DFT results

Q: What does r2SCAN meta-GGA give for the Sc2Ge3 (101) surface in Immm (top layer half a plane of Ge, then Sc)?
A: The work function is 3.96 eV.

Q: What does r²SCAN+rVV10 shifted to the HSE06 gap give for Ag2HgSeBr2 in Cmc21?
A: The calculated onset above band gap is 0.39 eV, the onset of direct absorption at 10 per μm is 3.28 eV, the direct absorption at 589 nm is 0.00 per μm and the efficiency of an ideal solar cell 0.5 μm thick by direct absorption is 9.7 %.

Q: What does r2SCAN meta-GGA give for Zn2OS in I-42d?
A: The electronic permittivity is 5.16, the ionic permittivity is 4.47, the refractive index is 2.27, the birefringence is 0.010, the reflectance below the gap is 0.151 and the electronic polarisability is 8.44 Å³ per formula unit.

Task: estimate the r2SCAN meta-GGA result for Ba2Sc2(B2O5)(BO3)2 in C2/c.
Answer: elastic constant (C46) -10.2 GPa

Task: estimate the MACE-MPA-0 (machine-learned potential) result for MnRhBi3 in Cmmm.
Answer: volume 25.8 Å³ per atom

Task: estimate the PBE0 result for ScInSb2S6 in R3m (+3% biaxial strain in the (0001) plane, other dimensions held).
Answer: calculated band gap 1.70 eV

Q: What does r2SCAN meta-GGA give for ordered In0.5Ga0.5N in I-42d (calculated at 300 K)?
A: The cubic forces at classical thermal displacements percent of harmonic is 15, the four phonon percent of heat carrying phonons scattering is 4 and the tunnelling percent of conductivity is 0.00.

Q: What does r²SCAN+rVV10 with HSE06 band edges give for Mg2TeSe in I-42d?
A: The p type limit above valence band is 0.36 eV and the n type limit below conduction band is -0.41 eV.

Q: What does HSE06 with spin–orbit coupling give for the GaAs/InAlP (In content 43.75%) heterojunction on a (110) GaAs substrate?
A: The hole barrier from the first layer into the second is 0.796 eV, the calculated first layer's gap is 1.30 eV and the calculated second layer's gap is 2.20 eV.

Task: estimate the HSE06 hybrid DFT result for a missing phosphorus atom (VP) in ordered Ga0.5Al0.5P in R3m (on the 3a site, fractional coordinates 0, 0, 0.62) (remark: further charges may be stable).
Answer: transition level above valence band (+3/+1) 0.39 eV, transition level below conduction band (+3/+1) 1.87 eV, transition level above valence band (+1/-1) 1.25 eV, transition level below conduction band (+1/-1) 1.01 eV, transition level above valence band (-1/-2) 2.20 eV and transition level below conduction band (-1/-2) 0.06 eV

Task: estimate the r²SCAN with HSE06 band edges result for RhTe on top of Si(111) (remark: this method failed its lab check).
Answer: electron barrier 0.30 eV and hole barrier 0.82 eV

Task: estimate the r2SCAN meta-GGA result for La4RuSn2 in C2/m.
Answer: absorption of a small sphere in water (400 to 700 nm) 14 μm²/μm³ and absorption of a small sphere in water (700 to 1350 nm) 4.9 μm²/μm³

Q: What does r2SCAN meta-GGA give for Sr2CuF8 in P-1?
A: The quadrupole coupling size (Cu) is 139 MHz and the highest NQR line (Cu) is 69.3 MHz.

Q: What does HSE06 hybrid DFT give for a sheet of Ge2Si10H3?
A: The electron affinity is 3.56 eV.

Task: estimate the TASK result for Ag2CO3 in P21/m (remark: doubtful).
Answer: hole mass (harmonic mean over directions) 1.077 m_e

Task: estimate the r2SCAN meta-GGA result for La2CoP in Amm2.
Answer: mean Bader basin volume (La) 24.8 Å³, mean Bader basin volume (Co) 21.7 Å³ and mean Bader basin volume (P) 25.6 Å³